Calculated properties

Task: estimate the DFT-PBEsol result for simple cubic tin.
Answer: conventional cell volume 27.91 Å³ and number of atoms in the cell 1

Task: estimate the EAM (force field) result for CoFe (#67).
Answer: volume of the unit cell 90.98 Å³ and number of atoms in the cell 8

Q: What does PBE+D3(BJ) give for ordered W0.25Mo0.75S2 (#25)?
A: The volume of the conventional unit cell (12 atoms) is 208.1 Å³.

Task: estimate the HSEsol result for Zn2PCl (I-42d).
Answer: conventional cell volume (Z = 4) 344.6 Å³

Task: estimate the DFT-PBEsol result for cubic perovskite BaNbO3 (Pm-3m).
Answer: unit-cell volume 67.57 Å³ and number of formula units Z 1

Task: estimate the DFT (LDA) result for AgZnBiO4 (#82) (remark: doubtful: it relaxed to a cell whose proportions differ from the given one's by over 8%).
Answer: cell volume 213.3 Å³ and number of formula units Z 2

Q: What does DFT-PBE give for β-CoGa?
A: The unit cell volume is 24.16 Å³ and the number of formula units Z is 1.

Q: What does DFT-HSE06 give for Mg2CdZn2Te5 (#119)?
A: The cell volume is 642.2 Å³ and the number of formula units Z is 2.

Q: What does PET-OMAD-S (machine-learned potential) give for scandium niobate (ScNbO4) (#115)?
A: The cell volume V (6 atoms) is 62.54 Å³.

Q: What does rVV10 give for C6BrI2N3O6 (#5)?
A: The cell volume V is 649.2 Å³ and the number of formula units Z is 2.

Q: What does DFT-r2SCAN give for NiAlH6 (#148)?
A: The unit cell volume (hexagonal axes) is 186.9 Å³ and the number of atoms in the cell is 24.

Task: estimate the DFT-r2SCAN result for Fe9Co16Al7 (Fm-3m).
Answer: volume of the conventional unit cell 1453 Å³, number of formula units Z 4 and volume per atom 11.35 Å³

Task: estimate the DFT-PBEsol result for Ag5Cd3Al4 (P-6m2).
Answer: unit cell volume 206.5 Å³ and number of formula units Z 1

Q: What does PET-OMAD-S (machine-learned potential) give for In3Al2As2NP2 (#8)?
A: The conventional cell volume is 433.6 Å³, the number of formula units Z is 2 and the volume per atom is 21.68 Å³.

Q: What does PBE+U give for CaMnCO4 (Ccc2)?
A: The unit-cell volume is 840.6 Å³ and the number of formula units Z is 8.

Task: estimate the r2SCAN+U result for Rb3K2PuO6 (#12).
Answer: cell volume V (Z = 2) 457.0 Å³ and volume per atom 19.04 Å³